Calculated properties

r2SCAN+rVV10 gives the (2 0 -1) PtGeSeS2 surface in No. 12 (terminated by Se over Pt, from the bulk band edges) a surface ionization energy of 5.64 eV.
HSE06 hybrid DFT predicts that the (110) surface of weberite-type La3TaO7 in Cmcm (ending in half a plane of O over 2 O and La, from the bulk band edges) has a surface ionization energy of 6.51 eV.
r2SCAN+rVV10 gives the (0 1 0) Sr5Al2As6 surface in No. 55 (terminated by Sr over As, from the bulk band edges) a surface ionization energy of 2.06 eV.
HSE06 hybrid DFT predicts that the (1 0 -1) Ir3Si5 surface in No. 14 (terminated by 4 Si over Ir, from the bulk band edges) has a surface ionization energy of 5.20 eV.
r2SCAN+U predicts that the (11-20) Ba6Ni5O15 surface in No. 155 (terminated by 2 Ba over BaO2, from the bulk band edges) has a surface ionization energy of 3.22 eV.
HSE06 hybrid DFT gives the (0 1 0) MnP2O7 surface in No. 14 (terminated by O over O, from the bulk band edges) a surface ionization energy of 9.83 eV.
r2SCAN meta-GGA predicts that the (1 1 0) TiRhBi surface in No. 216 has a surface ionization energy of 4.22 eV.
r2SCAN meta-GGA predicts that a (010) film of MgLa2IrO6 (about 8 Å thick) has an ionization energy of 4.69 eV.
r2SCAN meta-GGA predicts that the (0 0 1) Ti3TaO8 surface in No. 3 (terminated by 2 O over Ti, Ti, 2 O, 2 O and Ti, from the bulk band edges) has a surface ionization energy of 4.46 eV.
HSE06 hybrid DFT gives the (110) surface of Ba3Ga10GeO20 in C2/m (ending in O over Ga and O, from the bulk band edges) a surface ionization energy of 7.89 eV.
DFT-LDA predicts that the (110) surface of Ba2Zr3O8 in C2/m (17.2 Å film) has a surface ionization energy of 5.36 eV.
HSE06 hybrid DFT predicts that the (10-11) surface of RaAs2O6 in P-31m (10.4 Å film) has a surface ionization energy of 7.70 eV.